First-principles data

Task: estimate the r²SCAN result for hexagonal AgMg$_{15}$ (P$\bar{6}$m2).
Answer: stiffness matrix element C$_{11}$ 72.9 GPa, stiffness matrix element C$_{12}$ 30.1 GPa, stiffness matrix element C$_{13}$ 23.9 GPa, stiffness matrix element C$_{33}$ 78.3 GPa and stiffness matrix element C$_{44}$ 25.8 GPa

Task: estimate the r²SCAN result for tetragonal SnIn$_3$Zn$_4$Ba$_2$ (P$\bar{4}$m2).
Answer: stiffness matrix element C$_{11}$ 72.6 GPa, stiffness matrix element C$_{12}$ 28.1 GPa, stiffness matrix element C$_{13}$ 35.7 GPa, stiffness matrix element C$_{33}$ 75.3 GPa, stiffness matrix element C$_{44}$ 20.9 GPa and stiffness matrix element C$_{66}$ 25.6 GPa